Ba2Y2S5 (Pnma) was studied in r2SCAN, where its volume of the conventional unit cell (Z = 4) equals 1104 Å³ and its volume per atom equals 30.66 Å³.
trigonal B₅AlN₄As₂ (P3m1, trigonal) was studied in PET-OMat-S (machine-learned potential), where its volume of the unit cell (Z = 1) equals 112.1 Å³.